DFT results

DFT-PBEsol run on ScTiAu2 (P4/mmm) finished: conventional cell volume (Z = 1) = 71.16 Å³, volume per atom = 17.79 Å³